DFT results

Crystal  Space group  Functional  Magnetic moment per formula unit [μB]
FeIr  Pm-3m  r²SCAN  0.00